DFT results

At the Boltzmann equation in r²SCAN+U level, Mn2TiO6 (P-31m, no. 162) (temperature: 300) shows a mean width of the phonons, as a share of their frequency, at 300 K by the Boltzmann equation in r2SCAN+U of 1.17 % and a share of the lattice thermal conductivity that is tunnelling between modes at 300 K by the Boltzmann equation in r2SCAN+U of 2.41 %.

At the Boltzmann equation in r²SCAN+U level, Ni2Ga2Ge2O9 (P-3c1, no. 165) (temperature: 300) shows a mean width of the phonons, as a share of their frequency, at 300 K by the Boltzmann equation in r2SCAN+U of 1.56 % and a share of the lattice thermal conductivity that is tunnelling between modes at 300 K by the Boltzmann equation in r2SCAN+U of 6.61 %.